Simulation summary

[r2SCAN] alpha-PbO2-type SnO2 (Pbcn) (remark: doubtful: two programs disagree under PBEsol): reflectance at 589 nm = 12.75 %, refractive index at 589 nm = 2.111, extinction coefficient at 193 nm = 0.582; vs experimental value: SnO2 (tetragonal, P42/mnm): refractive index 1.997 (293 K)
[AM05] fcc Au, biaxial ε∥ = -1.5%, (111) plane: reflectance at 589 nm = 54.38 %, refractive index at 589 nm = 1.344, extinction coefficient at 589 nm = 2.508, refractive index at 193 nm = 1.898, extinction coefficient at 193 nm = 1.362; vs experimental value: unstrained Au (Fm-3m): refractive index 0.18 (at 1000 nm)
[r2SCAN] In3Ga5As7Sb (Pm): reflectance at 589 nm = 38.86 %, refractive index at 589 nm = 4.081, refractive index at 193 nm = 1.215, extinction coefficient at 193 nm = 2.494
[r2SCAN] cubic VZr3N4 (Pm-3m) (remark: not the ground state): reflectance at 589 nm = 60.33 %, refractive index at 589 nm = 1.033, extinction coefficient at 589 nm = 2.506, refractive index at 193 nm = 2.590, extinction coefficient at 193 nm = 1.583
[HSE06+BSE] tetragonal PbZrHf2O8 (P-42m): reflectance at 589 nm = 16.46 %, refractive index at 589 nm = 2.365
[v2-sregTM] orthorhombic Ag4CaBa (Pmma), (2+2) SL: reflectance at 589 nm = 66.79 %, refractive index at 589 nm = 1.366, extinction coefficient at 589 nm = 3.295, refractive index at 193 nm = 0.928, extinction coefficient at 193 nm = 1.300
[BEEF-vdW] tetragonal Au4TeSe5 (I4/m) (remark: doubtful): reflectance at 589 nm = 72.31 %, extinction coefficient at 589 nm = 4.505, refractive index at 193 nm = 0.812
[PBEsol] monoclinic Ni2PdNbSi4 (Pm), in the HfPdNi2Si4 lattice: reflectance at 589 nm = 50.23 %, refractive index at 589 nm = 3.473, extinction coefficient at 589 nm = 2.811, refractive index at 193 nm = 1.846, extinction coefficient at 193 nm = 2.705
[r2SCAN] MgTaCo2 (Fm-3m), on the lattice of MgTaIr2: reflectance at 589 nm = 58.53 %, refractive index at 589 nm = 4.894, extinction coefficient at 589 nm = 3.530, refractive index at 193 nm = 1.456, extinction coefficient at 193 nm = 1.783
[SG4] tetragonal GaAlNb2Zr2 (P4mm), (1+1) SL: reflectance at 589 nm = 49.22 %, refractive index at 589 nm = 3.236, extinction coefficient at 589 nm = 2.747, refractive index at 193 nm = 1.615, extinction coefficient at 193 nm = 2.040
[PBEsol] orthorhombic TiSe (Pnma), biaxial ε∥ = -3.6%, (001) plane: reflectance at 589 nm = 48.18 %, refractive index at 589 nm = 2.750, extinction coefficient at 589 nm = 2.677, refractive index at 193 nm = 2.200, extinction coefficient at 193 nm = 2.387
[PBEsol] trigonal MgSr2H6 (P-3m1): reflectance at 589 nm = 17.18 %, refractive index at 589 nm = 2.416, extinction coefficient at 589 nm = 0.000, refractive index at 193 nm = 1.608, extinction coefficient at 193 nm = 1.599
[LDA] tetragonal Ga2Pd2RhIrHf2 (P-4m2): reflectance at 589 nm = 41.01 %, refractive index at 589 nm = 3.160, extinction coefficient at 589 nm = 2.030, refractive index at 193 nm = 1.667, extinction coefficient at 193 nm = 2.359
[r2SCAN] tetragonal HfCuN2 (I41/amd): reflectance at 589 nm = 23.14 %, refractive index at 589 nm = 1.522, extinction coefficient at 589 nm = 1.249, refractive index at 193 nm = 2.151, extinction coefficient at 193 nm = 1.437
[PBEsol] tetragonal NiPd2Fe4Mn (P4/mmm), uniaxial strain ε = -1.2% along [100]: reflectance at 589 nm = 64.42 %, refractive index at 589 nm = 2.967, extinction coefficient at 589 nm = 4.198, refractive index at 193 nm = 1.064, extinction coefficient at 193 nm = 1.917
[PBEsol] tetragonal Cu3Zr5 (P4/mmm), biaxial ε∥ = +1.5%, (001) plane: reflectance at 589 nm = 57.62 %, refractive index at 589 nm = 3.113, extinction coefficient at 589 nm = 3.530, refractive index at 193 nm = 1.249, extinction coefficient at 193 nm = 2.043